Computed values

r2SCAN+rVV10 run on HNOSi (space group P-62c) finished: conventional cell volume = 294.2 Å³, number of formula units Z = 6
r2SCAN meta-GGA run on Ca₂InMg₃Zn₄ (space group C222) finished: unit cell volume (20 atoms) = 443.5 Å³
r2SCAN+D4+SOC run on Au₅Cu (space group Pmmm) finished: unit cell volume = 97.30 Å³, number of formula units Z = 1, volume per atom = 16.22 Å³
r2SCAN+rVV10 run on TiSnWO7 (space group P21/c) finished: volume of the unit cell (Z = 4) = 456.4 Å³, volume per atom = 11.41 Å³
CHGNet 0.3.0 (machine-learned potential) run on O₃SrZr (space group Cmcm) finished: cell volume = 575.8 Å³, number of formula units Z = 8, volume per atom = 14.39 Å³
PET-OMat-S (machine-learned potential) run on Mo₂Si₆Ti (space group C222) finished: volume of the unit cell (18 atoms) = 246.2 Å³, volume per atom = 13.68 Å³
EAM (force field) run on AuCuPd₄ (space group P4/mmm) finished: unit cell volume = 88.22 Å³, number of atoms in the cell = 6, volume per atom = 14.70 Å³
r2SCAN+D4 run on F₇Si₂ (space group C2/m) finished: conventional cell volume (Z = 4) = 537.1 Å³
PET-OMat-S (machine-learned potential) run on Co₅FeMn₂Ni₁₂ (space group Pm) finished: unit cell volume = 221.9 Å³, number of atoms in the cell = 20
r2SCAN meta-GGA run on LaPdCuGa2 (space group P4/nmm) finished: unit-cell volume = 190.7 Å³, number of atoms in the cell = 10
SevenNet-0 (machine-learned potential) run on AsS₂Se₃Zr₄ (space group C2/m) finished: cell volume V (20 atoms) = 468.4 Å³
MACE-MPA-0 (machine-learned potential) run on ordered Ge₀.₂₅Si₀.₇₅O₂ (space group P3) finished: cell volume V = 201.1 Å³, number of atoms in the cell = 12, volume per atom = 16.76 Å³
r2SCAN+rVV10 run on PaPo₂ (space group Immm) finished: cell volume = 400.3 Å³, number of atoms in the cell = 12, volume per atom = 33.36 Å³
r2SCAN+D3(BJ)-ATM run on GeMgO₈Zn₅ (space group Immm) finished: unit cell volume (Z = 2) = 302.4 Å³
r2SCAN+SOC run on N₄Ta₃W₃ (space group P4mm) finished: volume of the conventional unit cell = 116.2 Å³, number of formula units Z = 1
optB88-vdW run on Al₄Br₄S₂SeTe (space group P1) finished: volume of the unit cell = 346.8 Å³, number of formula units Z = 1
DFT (PBEsol) run on hexagonal CdTe (space group P6₃mc) finished: unit-cell volume = 135.5 Å³, number of atoms in the cell = 4
LAK run on AuCu3-type In₃Yb finished: cell volume = 103.9 Å³, number of formula units Z = 1
DFT (PBEsol) run on wurtzite AlP (space group P63mc) finished: cell volume = 82.11 Å³, number of formula units Z = 2
HSE06 hybrid DFT run on stannite Cu₂HgSiTe₄ finished: volume of the unit cell (16 atoms) = 450.9 Å³, volume per atom = 28.18 Å³
r2SCAN+U run on VBO4 (space group P3121) finished: volume of the unit cell = 212.9 Å³, number of atoms in the cell = 18
r2SCAN meta-GGA run on Fe₂RhTa (space group P4/nmm) finished: cell volume V = 110.2 Å³, number of atoms in the cell = 8
rev-vdW-DF2 run on Bi₂SeTe₂ (space group R3m) finished: cell volume V (hexagonal axes) = 981.0 Å³, number of formula units Z = 6
r2SCAN meta-GGA run on Al₂LaPt₅ (space group I4/mmm) finished: cell volume = 266.1 Å³, number of formula units Z = 2
DFT (PBE) run on BrLaS₄Sc₂ (space group P4/mmm) finished: unit cell volume (Z = 1) = 237.8 Å³
DFT (PBEsol) run on In7NAs6 (space group R3m) finished: volume of the conventional unit cell (hexagonal axes, Z = 3) = 1105 Å³
r2SCAN+rVV10 run on MgSe₂Zn (space group R3m) finished: unit cell volume (hexagonal axes) = 290.5 Å³, number of formula units Z = 3
r2SCAN+rVV10 run on zinc-blende MgSe finished: cell volume V = 208.3 Å³, number of atoms in the cell = 8
vdW-DF2 run on Cr₂O₄Zn (space group Fd-3m) finished: unit cell volume (56 atoms) = 622.2 Å³
DFT (PBEsol) run on Al₂Co₂Ge (space group P-3m1) finished: unit cell volume (5 atoms) = 65.89 Å³, volume per atom = 13.18 Å³
revPBE+D3 run on As₂Mn₂Zn (space group P-3m1) (remark: D3 may have made this false) finished: unit cell volume (5 atoms) = 86.15 Å³, volume per atom = 17.23 Å³
DFT (PBEsol) run on AuPd₂V (space group R3m) finished: unit cell volume (hexagonal axes) = 177.5 Å³, number of formula units Z = 3